Computed values

[r2SCAN] Au3Tb3Sb4 (I-43d): field gradient Vzz (Sb) = -23.4 ×10²¹ V/m², field gradient's asymmetry (Sb) = 0.00, quadrupole coupling size (Sb) = 307 MHz, highest NQR line (Sb) = 92.0 MHz